Simulation summary

According to r²SCAN+SOC, hexagonal AgAs2Na5 (space group #194) has a valence spin splitting of 0.00 meV, a valence spin splitting coefficient α of 0.00 eV Å, a conduction spin splitting of 0.00 meV and a conduction spin splitting coefficient α of 0.00 eV Å.

According to r²SCAN+SOC, tetragonal F5LiTh (space group #88) has a valence spin splitting of 0.00 meV, a valence spin splitting coefficient α of 0.00 eV Å, a conduction spin splitting of 0.00 meV and a conduction spin splitting coefficient α of 0.00 eV Å.

According to r²SCAN+SOC, tetragonal AgBaFPo (space group #129) has a valence spin splitting of 0.00 meV, a valence spin splitting coefficient α of 0.00 eV Å, a conduction spin splitting of 0.00 meV and a conduction spin splitting coefficient α of 0.00 eV Å.

At the r²SCAN+SOC level, monoclinic AsCuO6Zn2 (space group #15) shows a valence spin splitting of 0.00 meV, a valence spin splitting coefficient α of 0.00 eV Å, a conduction spin splitting of 0.00 meV and a conduction spin splitting coefficient α of 0.00 eV Å.

At the r²SCAN+SOC level, triclinic C18H12F4I2N2 (space group #2) shows a valence spin splitting of 0.00 meV, a valence spin splitting coefficient α of 0.00 eV Å, a conduction spin splitting of 0.00 meV and a conduction spin splitting coefficient α of 0.00 eV Å.

According to r²SCAN+SOC, monoclinic azoimide (N3H) (space group #9) has a valence spin splitting of 0.00 meV and a conduction spin splitting of 1 meV.

According to r²SCAN+SOC, monoclinic Cl7K3Ti (space group #8) has a valence spin splitting of 6 meV and a conduction spin splitting of 0.00 meV.

According to r²SCAN+SOC, orthorhombic AlNOZn (space group #26) has a valence spin splitting of 0.00 meV and a conduction spin splitting of 0.00 meV.

At the r²SCAN+SOC level, Ra2ThS4 (space group Pbam) shows a valence spin splitting of 0.00 meV, a valence spin splitting coefficient α of 0.00 eV Å, a conduction spin splitting of 0.00 meV and a conduction spin splitting coefficient α of 0.00 eV Å.

At the r²SCAN+SOC level, BaP4O11 (space group P21/c) shows a valence spin splitting of 0.00 meV, a valence spin splitting coefficient α of 0.00 eV Å, a conduction spin splitting of 0.00 meV and a conduction spin splitting coefficient α of 0.00 eV Å.

At the r²SCAN+SOC level, triclinic C6H7NO2 (space group #2) shows a valence spin splitting of 0.00 meV, a valence spin splitting coefficient α of 0.00 eV Å, a conduction spin splitting of 0.00 meV and a conduction spin splitting coefficient α of 0.00 eV Å.

At the r²SCAN+SOC level, C19H16N2 (space group P-1) shows a valence spin splitting of 0.00 meV, a valence spin splitting coefficient α of 0.00 eV Å, a conduction spin splitting of 0.00 meV and a conduction spin splitting coefficient α of 0.00 eV Å.

According to r²SCAN+SOC, monoclinic Br3Cs2Tl (space group #12) has a valence spin splitting of 0.00 meV, a valence spin splitting coefficient α of 0.00 eV Å, a conduction spin splitting of 0.00 meV and a conduction spin splitting coefficient α of 0.00 eV Å.

According to r²SCAN+SOC, triclinic Cu3Te12Y7 (space group #1) has a valence spin splitting of 0.00 meV, a valence spin splitting coefficient α of 0.14 eV Å and a conduction spin splitting of 0.00 meV.

According to r²SCAN+SOC, triclinic Ba2O8Se3 (space group #2) has a valence spin splitting of 0.00 meV, a valence spin splitting coefficient α of 0.00 eV Å, a conduction spin splitting of 0.00 meV and a conduction spin splitting coefficient α of 0.00 eV Å.

At the r²SCAN+SOC level, LiScI4 (space group C2/m) shows a valence spin splitting of 0.00 meV, a valence spin splitting coefficient α of 0.00 eV Å, a conduction spin splitting of 0.00 meV and a conduction spin splitting coefficient α of 0.00 eV Å.

At the r²SCAN+SOC level, vacancy-ordered double perovskite rubidium hexabromotitanate(IV) shows a valence spin splitting of 0.00 meV, a valence spin splitting coefficient α of 0.00 eV Å, a conduction spin splitting of 0.00 meV and a conduction spin splitting coefficient α of 0.00 eV Å.

According to r²SCAN+SOC, orthorhombic AgCdCl4Cu (space group #74) has a valence spin splitting of 0.00 meV, a valence spin splitting coefficient α of 0.00 eV Å, a conduction spin splitting of 0.00 meV and a conduction spin splitting coefficient α of 0.00 eV Å.

According to r²SCAN+SOC, monoclinic Ag2Bi2Cs3Na (space group #6) has a valence spin splitting of 150 meV, a valence spin splitting coefficient α of 1.3 eV Å, a conduction spin splitting of 35 meV and a conduction spin splitting coefficient α of 0.84 eV Å.

At the r²SCAN+SOC level, triclinic lithium lanthanum double tungstate (LiLaW2O8) (space group #2) shows a valence spin splitting of 0.00 meV, a valence spin splitting coefficient α of 0.00 eV Å, a conduction spin splitting of 0.00 meV and a conduction spin splitting coefficient α of 0.00 eV Å.

At the r²SCAN+SOC level, TlLa5S8 (space group I-4) shows a valence spin splitting of 0.00 meV, a valence spin splitting coefficient α of 0.08 eV Å and a conduction spin splitting of 0.00 meV.

At the r²SCAN+SOC level, trigonal In4O7Rb2 (space group #162) shows a valence spin splitting of 0.00 meV, a valence spin splitting coefficient α of 0.00 eV Å, a conduction spin splitting of 0.00 meV and a conduction spin splitting coefficient α of 0.00 eV Å.

At the r²SCAN+SOC level, triclinic C14H15ClN2OPd (space group #2) shows a valence spin splitting of 0.00 meV, a valence spin splitting coefficient α of 0.00 eV Å, a conduction spin splitting of 0.00 meV and a conduction spin splitting coefficient α of 0.00 eV Å.

According to r²SCAN+SOC, KBeGaAs2 (space group C2/m) has a valence spin splitting of 0.00 meV, a valence spin splitting coefficient α of 0.00 eV Å, a conduction spin splitting of 0.00 meV and a conduction spin splitting coefficient α of 0.00 eV Å.

At the r²SCAN+SOC level, hexagonal PSr (space group #189) shows a valence spin splitting of 0.00 meV and a conduction spin splitting of 0.00 meV.

At the r²SCAN+SOC level, monoclinic NaSH·H2O (space group #12) shows a valence spin splitting of 0.00 meV, a valence spin splitting coefficient α of 0.00 eV Å, a conduction spin splitting of 0.00 meV and a conduction spin splitting coefficient α of 0.00 eV Å.

At the r²SCAN+SOC level, tetragonal PbSrTe2 (space group #123) shows a valence spin splitting of 0.00 meV, a valence spin splitting coefficient α of 0.00 eV Å, a conduction spin splitting of 0.00 meV and a conduction spin splitting coefficient α of 0.00 eV Å.

According to r²SCAN+SOC, triclinic CsCuO8S2 (space group #2) has a valence spin splitting of 0.00 meV, a valence spin splitting coefficient α of 0.00 eV Å, a conduction spin splitting of 0.00 meV and a conduction spin splitting coefficient α of 0.00 eV Å.

According to r²SCAN+SOC, tetragonal Ag3Ga3Se8Si (space group #81) has a valence spin splitting of 37 meV, a valence spin splitting coefficient α of 0.40 eV Å and a conduction spin splitting of 0.00 meV.

At the r²SCAN+SOC level, YbSiN2 (space group P21/c) shows a valence spin splitting of 0.00 meV, a valence spin splitting coefficient α of 0.00 eV Å, a conduction spin splitting of 0.00 meV and a conduction spin splitting coefficient α of 0.00 eV Å.

At the r²SCAN+SOC level, K3AuH2 (space group P21/m) shows a valence spin splitting of 0.00 meV, a valence spin splitting coefficient α of 0.00 eV Å, a conduction spin splitting of 0.00 meV and a conduction spin splitting coefficient α of 0.00 eV Å.

According to r²SCAN+SOC, K2NbBrCl6 (space group P1) has a valence spin splitting of 5 meV, a valence spin splitting coefficient α of 0.06 eV Å, a conduction spin splitting of 4 meV and a conduction spin splitting coefficient α of 0.08 eV Å.